Within HSE, H on O's site in amorphous HfO2 (mean over sites) (remark: this method missed its lab check; a learned potential made the glass) is found to have a vertical CTL (0 → +1) vs. VBM of 3.68 eV and a vertical (Franck–Condon) 0 → +1 transition level below the CBM of 1.94 eV.